- BaRbF$_6$ (space group Pm-3): r²SCAN ΔE$_{hull}$ 0.0 meV per atom, cohesive energy 3.37 eV/atom, ρ$_{calc}$ 4.14 g/cm³
- KCaBiCl6 (space group P-31c): r2SCAN+rVV10 ΔE$_{hull}$ 21 meV per atom, cohesive energy 3.51 eV/atom, ρ$_{calc}$ 2.96 g/cm³, formation energy per atom including spin-orbit coupling -1.953 eV/atom
- KNa₂ScI₆ (space group R3): r2SCAN+rVV10 ΔE$_{hull}$ 40 meV per atom, cohesive energy 3.07 eV/atom, ρ$_{calc}$ 3.83 g/cm³, formation energy per atom including spin-orbit coupling -1.446 eV/atom
- ScI$_3$O$_9$ (space group R-3): r2SCAN+rVV10 ΔE$_{hull}$ 0.0 meV per atom, cohesive energy 3.70 eV/atom, ρ$_{calc}$ 4.99 g/cm³, formation energy per atom including spin-orbit coupling -1.050 eV/atom